First-principles data

compound, symmetry, functional, remark, result
TaRhGa, P-62m, DFT (r2SCAN), -, total spin moment 0.00 μB per formula unit
Y8C3O2, No. 12, r²SCAN+rVV10, -, magnetic moment 0.00 μB/formula unit
PtNi4, No. 87, DFT (PBEsol), -, total magnetic moment 2.86 μB per formula unit
Cr2Si, Pmmn, DFT (r2SCAN), -, total magnetic moment per formula unit 0.00 μB
Rb2VPAs, Immm, DFT (PBEsol), another spin order may be lower, magnetic moment per formula unit 2.04 μB
Sr3Ga4O9, No. 2, hybrid DFT (HSE06), -, total spin moment 0.00 μB/formula unit
CrMoN2, No. 123, HSE03, "doubtful: the run may have ended in a false, metastable or unconverged electronic or spin state; another spin order may be lower", magnetic moment 1.29 μB/formula unit
RuO2, P42/mnm, DFT (PBE), -, magnetic moment 0.00 μB/formula unit
DyTiO3Cl, No. 12, hybrid DFT (HSE06), 4f moments left out, total moment μ_tot 0.00 μB per formula unit
Pb3GeI8, No. 166, r²SCAN+rVV10, -, magnetic moment 0.00 μB per formula unit
KPb2SbTe4, No. 12, r²SCAN+rVV10, -, magnetic moment 0.00 μB per formula unit
Ba2SrSi3O9, No. 36, DFT (r2SCAN), -, net moment 0.00 μB/formula unit